Ba3(BO3)P in #194, (0001) surface plane, terminated by a half-occupied layer of P over Ba, from the bulk band edges / DFT-HSE06 / E_vac − E_CBM 2.3 eV
LaLuO3 (lanthanum lutetium oxide) in #62, substitutional vanadium on the Lu site / DFT-HSE06 / (2+/+) charge transition level above the VBM 1.56 eV / (2+/+) charge transition level below the CBM 4.80 eV / (+/0) charge transition level above the VBM 2.46 eV / (+/0) charge transition level below the CBM 3.90 eV / (0/−) charge transition level above the VBM 3.85 eV / (0/−) charge transition level below the CBM 2.51 eV